vdW-DF2 run on CaPtO3 in Cmcm finished: heat of formation = -1.90 eV/atom
HSE06 run on C16H16S2 in P2_1/c, No. 14 finished: theoretical band gap = 3.31 eV
r²SCAN run on Ba6PtTi5O18 in P3m1 finished: phonon contribution to the Helmholtz free energy (T = 50 K) = 59 meV/atom, phonon contribution to the Helmholtz free energy (T = 100 K) = 57 meV/atom, phonon contribution to the Helmholtz free energy (T = 200 K) = 46 meV/atom, phonon contribution to the Helmholtz free energy (T = 298 K) = 27 meV/atom, phonon contribution to the Helmholtz free energy (T = 600 K) = -69 meV/atom, phonon contribution to the Helmholtz free energy (T = 1000 K) = -252 meV/atom
r²SCAN+U+rVV10 shifted to the HSE06 gap run on TlNiAsBr6 in P312 finished: long-wavelength refractive index = 2.25, high-frequency dielectric constant = 5.06, index of refraction at 589 nm = 2.40, static electronic birefringence = 0.010, birefringence Δn at 589 nm = 0.010, Abbe's number = 11
r²SCAN+rVV10 run on Cs1 H1 S1 in I4/m, No. 87 (remark: without LO-TO splitting) finished: highest optical phonon frequency at Γ = 2509 cm-1
r²SCAN run on Y-Ni-Zn compound Y2Ni2Zn in Immm, No. 71 finished: shear modulus μ = 34.4 GPa, modulus of elasticity = 92.0 GPa, Poisson coefficient = 0.34, density = 6.55 g/cc, B = 93.1 GPa, universal elastic anisotropy (A_U) = 0.50
r²SCAN+rVV10 shifted to the HSE06 gap run on sodium indium neptunium chloride Na2InNpCl6 in R3, No. 146 finished: direct absorption edge (α = 1 μm⁻¹) = 4.71 eV, theoretical absorption onset energy minus bandgap = 0.96 eV, direct absorption edge (α = 10 μm⁻¹) = 4.93 eV, optical absorption coefficient for vertical transitions at a wavelength of 589 nm = 0.00 per μm, ideal solar conversion efficiency of a 0.5 micron thick PV cell without phonon-assisted absorption = 0.1 %
r²SCAN with HSE06 band edges run on Ni2Sc2O7 in Fd-3m, Fe on Ni's site (remark: further charges may be stable) finished: number of unpaired electrons in the +1 charge state = 3, number of unpaired electrons in the 0 charge state = 2